r2SCAN predicts that trigonal Sc₃HfSn₂C₂ in P3m1, no. 156 has a unit-cell volume (Z = 1) of 143.7 Å³.